Simulation summary

InSn3 (I4/mmm, #139)
functional: RPBE
remark: doubtful: the k-mesh, or the interpolation on it, may be too coarse
density of electronic states g(E) within roughly 0.4 eV on either side of the Fermi level: 0.478 states/eV per atom